Computed values

| formula | space group | method | remark | result |
|---|---|---|---|---|
| CaCuF6Sr | P-31c, No. 163 | r²SCAN | - | dE_g/dP -9.7 meV/GPa; calculated volume deformation potential of the band gap aV 0.60 eV; calculated direct-gap volume deformation potential aV 0.62 eV; volume dependence of the magnetic moment, ∂ln m/∂ln V 0.00; bulk modulus 61.4 GPa |
| KPrP4O12 | C2/c | r²SCAN | 4f levels left out | dE_g/dP 133 meV/GPa; calculated volume deformation potential of the band gap aV -3.86 eV; calculated direct-gap volume deformation potential aV -3.86 eV; bulk modulus 28.9 GPa |
| C9H8MnO6 | P2_1, No. 4 | r²SCAN+rVV10 | - | dE_g/dP -125 meV/GPa; calculated volume deformation potential of the band gap aV 2.33 eV; calculated direct-gap volume deformation potential aV 2.37 eV; volume dependence of the magnetic moment, ∂ln m/∂ln V 0.00; bulk modulus 18.6 GPa |
| AlO6VW | P-31c, No. 163 | r²SCAN+U | - | dE_g/dP -14.7 meV/GPa; calculated volume deformation potential of the band gap aV 2.94 eV; calculated direct-gap volume deformation potential aV 2.47 eV; volume dependence of the magnetic moment, ∂ln m/∂ln V 0.25; bulk modulus 200 GPa |
| AlCsTe3 | P2_1/c, No. 14 | r²SCAN+rVV10 | - | dE_g/dP -95.9 meV/GPa; calculated volume deformation potential of the band gap aV 1.27 eV; calculated direct-gap volume deformation potential aV -0.14 eV; bulk modulus 13.3 GPa |
| full-Heusler Fe2SiTi | - | r²SCAN | - | dE_g/dP 4.1 meV/GPa; calculated volume deformation potential of the band gap aV -1.03 eV; calculated direct-gap volume deformation potential aV -1.11 eV; bulk modulus 251 GPa |
| K3MnO3Se | R3c, No. 161 | r²SCAN | - | dE_g/dP 9.9 meV/GPa; calculated volume deformation potential of the band gap aV -0.27 eV; calculated direct-gap volume deformation potential aV -0.29 eV; volume dependence of the magnetic moment, ∂ln m/∂ln V 0.07; bulk modulus 27.6 GPa |
| BaLa2NiO5 | Immm, No. 71 | r²SCAN+U | - | dE_g/dP -35.8 meV/GPa; calculated volume deformation potential of the band gap aV 4.34 eV; calculated direct-gap volume deformation potential aV 3.82 eV; volume dependence of the magnetic moment, ∂ln m/∂ln V 0.04; bulk modulus 121 GPa |
| Ba2Bi2Ca2O | I4/mmm, No. 139 | r²SCAN+rVV10 | - | dE_g/dP -57.0 meV/GPa; calculated volume deformation potential of the band gap aV 2.39 eV; calculated direct-gap volume deformation potential aV 2.39 eV; bulk modulus 42.0 GPa |
| Sc2CrVO6 | R3 | r²SCAN+U | - | dE_g/dP -4.1 meV/GPa; calculated volume deformation potential of the band gap aV 0.83 eV; calculated direct-gap volume deformation potential aV 0.83 eV; volume dependence of the magnetic moment, ∂ln m/∂ln V 0.23; bulk modulus 201 GPa |
| GeMg2Se4 | I-42m, No. 121 | r²SCAN+rVV10 | - | dE_g/dP -24.1 meV/GPa; calculated volume deformation potential of the band gap aV 0.77 eV; bulk modulus 32.0 GPa |
| C28H26Cu2N6S4 | P-1, No. 2 | r²SCAN+rVV10 | - | dE_g/dP 191 meV/GPa; calculated volume deformation potential of the band gap aV -2.70 eV; calculated direct-gap volume deformation potential aV -2.89 eV; bulk modulus 14.1 GPa |